First-principles data

Formula  Symmetry  Functional  Result
PtCuAl2  Imm2  GGA-PBEsol  unit cell volume 112.3 Å³; number of formula units Z 2
Sc5Sb  Cmmm  GGA-PBEsol  unit-cell volume (Z = 2) 269.0 Å³
palladium dioxide (PdO$_{2}$)  P4$_{2}$/mnm, tetragonal  r²SCAN  unit cell volume 64.14 Å³; number of formula units Z 2; volume per atom 10.69 Å³
In$_{4}$PAs$_{3}$  Pmn2$_{1}$, orthorhombic  PET-MAD-S 1.6 (machine-learned potential)  unit cell volume (16 atoms) 443.3 Å³
HfPt$_{2}$O$_{6}$  P-31m, trigonal  r²SCAN+U  volume of the unit cell (9 atoms) 102.3 Å³
HgPt2S3  R-3m  r²SCAN+rVV10  unit cell volume (hexagonal axes) 824.4 Å³; number of formula units Z 6
Ca2CuN2  I4/mmm  r²SCAN+rVV10  cell volume (10 atoms) 152.3 Å³
PdAu2F5  C2/m  rev-vdW-DF2  volume of the conventional unit cell (16 atoms) 256.4 Å³
NiCo$_{5}$B$_{2}$  C2, monoclinic  r²SCAN  unit cell volume 294.0 Å³; number of formula units Z 4; volume per atom 9.189 Å³
Co$_{3}$Li$_{3}$Te$_{2}$O$_{12}$  P-1, triclinic  r²SCAN+U  cell volume 194.6 Å³; number of formula units Z 1; volume per atom 9.730 Å³
AlGa$_{3}$P$_{3}$Sb  R3m, rhombohedral  r²SCAN  volume of the conventional unit cell (hexagonal axes) 535.6 Å³; number of formula units Z 3; volume per atom 22.32 Å³
PbSr$_{3}$S$_{4}$  Pm-3m, cubic  r²SCAN  unit cell volume (Z = 1) 218.9 Å³
Ni(NH3)2Br2  Cm  r²SCAN+rVV10  cell volume V (22 atoms) 265.8 Å³
Al$_{6}$AuLa  P4/mmm, tetragonal  r²SCAN  unit-cell volume 160.7 Å³; number of formula units Z 1
TiZrMgO$_{5}$  Cmc2$_{1}$, orthorhombic  PET-OMat-S+D3(BJ) (machine-learned potential)  volume of the conventional unit cell 399.3 Å³; number of atoms in the cell 32; volume per atom 12.48 Å³
Al$_{3}$GaP$_{2}$As$_{2}$  P3m1, trigonal  r²SCAN+rVV10  volume of the unit cell 172.0 Å³; number of formula units Z 1